- Zr4CSb2As in P-3m1, (11-20) surface, 3.6 Å film: r2SCAN mean distance to the nearest neighbour 2.528 Å, distance between the film's outermost nuclei 3.199 Å, shortest distance between two atoms 2.197 Å
- KAg3Te2(110) slab in C2/m, 13.0 Å thick film: r2SCAN mean distance to the nearest neighbour 2.880 Å, distance between the film's outermost nuclei 11.88 Å, shortest distance between two atoms 2.635 Å
- TiRhNi2 in I4/mmm, on the lattice of TiRhCu2: r2SCAN mean distance to the nearest neighbour 2.525 Å, mean distance from the Ni site to its 12 nearest neighbours 2.646 Å
- Co2Al2Si in P-3m1, +2% [0001] uniaxial strain, lateral dimensions fixed: r2SCAN mean distance to the nearest neighbour 2.385 Å, shortest distance from Al to its first shell of neighbours 2.462 Å, longest distance from Al to its first shell of neighbours 2.849 Å
- In3Al2Sb5(11-20) slab in R3m, 4.5 Å thick film: HSE06 mean distance to the nearest neighbour 2.691 Å, distance between the film's outermost nuclei 3.051 Å, shortest distance between two atoms 2.617 Å
- Sn3S4Se2 in R3, sheet, 1 layer: HSE06+D3 mean distance to the nearest neighbour 2.588 Å, height between the outermost atoms 3.035 Å, lattice constant a 6.410 Å
- Cr7Ge in Pm-3, +1% biaxial strain parallel to (111): r2SCAN (remark: doubtful) mean distance to the nearest neighbour 2.307 Å, shortest distance from Cr to its first shell of neighbours 2.234 Å
- wolframite-type FeMoO4(110) slab, 3.6 Å thick film: PBEsol mean distance to the nearest neighbour 1.838 Å, distance between the film's outermost nuclei 2.212 Å, shortest distance between two atoms 1.799 Å
- V3Si5C8 in P3m1, in the Ta3Si5C8 lattice: PBEsol mean distance to the nearest neighbour 1.949 Å, mean distance from the V site to its 4 nearest neighbours 2.009 Å
- hexagonal TiB2, sheared by +1.12% between the [1-100] and [11-20] axes: r2SCAN mean distance to the nearest neighbour 1.949 Å, shortest distance from Ti to its first shell of neighbours 2.369 Å, longest distance from Ti to its first shell of neighbours 2.383 Å
- W2TiTa2C5 in R3m, in the Cr2TiTa2C5 lattice: PBEsol mean distance to the nearest neighbour 2.130 Å, mean distance from the W site to its 6 nearest neighbours 2.131 Å
- Ir2RhCu in I-4m2, in the Ir2RhPt lattice: r2SCAN mean distance to the nearest neighbour 2.722 Å, mean distance from the Cu site to its 12 nearest neighbours 2.725 Å
- Pt2Sn in I4/mmm, (100) surface, 3.9 Å film: r2SCAN mean distance to the nearest neighbour 2.577 Å, distance between the film's outermost nuclei 2.133 Å, shortest distance between two atoms 2.577 Å
- Ag8Sn3(100) slab in C2/m, 9.1 Å thick film: r2SCAN mean distance to the nearest neighbour 2.862 Å, distance between the film's outermost nuclei 7.794 Å, shortest distance between two atoms 2.789 Å
- TaAs2 in C2/m, +3% [010] uniaxial strain, lateral dimensions fixed: r2SCAN mean distance to the nearest neighbour 2.622 Å, shortest distance from Ta to its first shell of neighbours 2.683 Å, longest distance from Ta to its first shell of neighbours 3.525 Å
- FeRhCoGa(110) slab in F-43m, 6.2 Å thick film: r2SCAN mean distance to the nearest neighbour 2.488 Å, distance between the film's outermost nuclei 4.388 Å, shortest distance between two atoms 2.439 Å
- Zr4Ti4CdAg3 in I4mm, on the lattice of Zr4Ti4CuAg3: r2SCAN mean distance to the nearest neighbour 2.825 Å, mean distance from the Cd site to its 14 nearest neighbours 3.113 Å
- TaNb2VC2 in P3m1, (11-20) surface, 9.2 Å film: r2SCAN mean distance to the nearest neighbour 2.081 Å, distance between the film's outermost nuclei 7.652 Å, shortest distance between two atoms 1.955 Å
- TaNb5S6 in P-31m, biaxially strained by +3% in the (0001) plane, cell otherwise fixed: r2SCAN mean distance to the nearest neighbour 2.558 Å, shortest distance from Nb to its first shell of neighbours 2.562 Å, longest distance from Nb to its first shell of neighbours 2.575 Å
- Ti2Ir2Zn in P4/mbm, in the Hf2Ir2Zn lattice: r2SCAN mean distance to the nearest neighbour 2.757 Å, mean distance from the Ti site to its 6 nearest neighbours 2.716 Å
- RbLiCdTe2 in I-4m2, in the RbLiMgTe2 lattice: r2SCAN mean distance to the nearest neighbour 3.061 Å, mean distance from the Cd site to its 4 nearest neighbours 2.856 Å
- TiNbO4 in I-4m2, +2% [001] uniaxial strain, lateral dimensions fixed: PBEsol mean distance to the nearest neighbour 1.995 Å, shortest distance from Ti to its first shell of neighbours 1.995 Å, longest distance from Ti to its first shell of neighbours 2.024 Å
- TiHfNbC3(110) slab in I4mm, 6.7 Å thick film: r2SCAN mean distance to the nearest neighbour 2.165 Å, distance between the film's outermost nuclei 4.629 Å, shortest distance between two atoms 2.088 Å
- Bi4Se3 in R-3m, in the Sb4Se3 lattice: r²SCAN+D3(BJ) mean distance to the nearest neighbour 2.898 Å, mean distance from the Bi site to its first shell of neighbours 2.943 Å
- Ba4Ag2O(010) slab in P2_1/m, 11.7 Å thick film: r2SCAN mean distance to the nearest neighbour 2.738 Å, distance between the film's outermost nuclei 11.54 Å, shortest distance between two atoms 2.390 Å
- Sb2Se2Te in R3m, sheared by +1.2% between the [11-20] and [0001] axes: HSE06+D3 mean distance to the nearest neighbour 2.886 Å, shortest distance from Sb to its first shell of neighbours 2.794 Å, longest distance from Sb to its first shell of neighbours 2.998 Å
- Mn2CuSnS4 in I-42m, in the Mn2AgSnS4 lattice: PBEsol mean distance to the nearest neighbour 2.373 Å, mean distance from the Cu site to its 4 nearest neighbours 2.321 Å
- Mg2AgAlTe4 in I-42m, biaxially strained by -1.5% in the (100) plane, cell otherwise fixed: HSE06 mean distance to the nearest neighbour 2.669 Å, shortest distance from Te to its first shell of neighbours 2.607 Å, longest distance from Te to its first shell of neighbours 2.800 Å
- PbSnS2(100) slab in Pmmn, 4.1 Å thick film: PBEsol mean distance to the nearest neighbour 2.624 Å, distance between the film's outermost nuclei 2.080 Å, shortest distance between two atoms 2.592 Å
- M'-YTaO4 in P2/c, sheared by +1.2% between the [100] and [010] axes: HSE06 mean distance to the nearest neighbour 1.971 Å, shortest distance from Ta to its first shell of neighbours 1.864 Å, longest distance from Ta to its first shell of neighbours 2.202 Å
- MnAu5 in Pmmn, biaxially strained by +2.4% in the (100) plane, cell otherwise fixed: PBEsol mean distance to the nearest neighbour 2.838 Å, shortest distance from Mn to its first shell of neighbours 2.831 Å, longest distance from Mn to its first shell of neighbours 3.022 Å
- CsCl-type LaAg in Pm-3m, (110) surface, 10.6 Å film: r2SCAN mean distance to the nearest neighbour 3.141 Å, distance between the film's outermost nuclei 8.248 Å, shortest distance between two atoms 3.130 Å